PtCa2 (#58) was studied in DFT-PBE, where its unit-cell volume equals 191.0 Å³ and its number of formula units Z equals 2. AgY2O4 (#139) was studied in MACE-MPA-0 (machine-learned potential), where its unit-cell volume equals 191.5 Å³ and its number of atoms in the cell equals 14. In5Au3Ag3Pt (#156) was studied in PET-OMat-S (machine-learned potential), where its cell volume V equals 270.5 Å³, its number of formula units Z equals 1 and its volume per atom equals 22.54 Å³. Within EAM (force field), Al5NiCo2 (#107) (remark: doubtful: it relaxed to a cell whose proportions differ from the given one's by over 8%) is found to have a cell volume V (Z = 2) of 197.6 Å³. RuCu2Al3 (P-3m1) was studied in rev-vdW-DF2, where its cell volume V (6 atoms) equals 79.39 Å³. PtAlLa2Ge2 (#7) was studied in BEEF-vdW, where its volume of the unit cell (12 atoms) equals 285.9 Å³. Within DFT-PBEsol, InRhRuTi (#216) is found to have a volume of the conventional unit cell (Z = 4) of 241.9 Å³ and a volume per atom of 15.12 Å³. Within SevenNet-l3i5+D3(BJ) (machine-learned potential), Bi4Se3STe2 (#6) is found to have a conventional cell volume (10 atoms) of 297.7 Å³ and a volume per atom of 29.77 Å³.